Calculated properties

Tb2ScNi6Al9 (P6/mmm)
functional: r²SCAN
mass per unit volume: 5.74 g/cm3
decomposition energy ΔEd (compound minus competing phases): 0 meV/atom
DOS at the Fermi level: 0.46 per eV per atom

AlV3O6F2 (Pmmn)
functional: r2SCAN+U
mass per unit volume: 4.33 g/cm3
decomposition energy ΔEd (compound minus competing phases): 25 meV/atom

Cs2U3O8(TeO3)2 (P-1)
functional: r²SCAN
mass per unit volume: 5.84 g/cm3
decomposition energy ΔEd (compound minus competing phases): -31 meV/atom
cohesive energy (E_coh): 5.52 eV per atom

CaIn2SnN4 (Pmn21)
functional: r²SCAN
mass per unit volume: 5.75 g/cm3
decomposition energy ΔEd (compound minus competing phases): 29 meV/atom
cohesive energy (E_coh): 3.99 eV per atom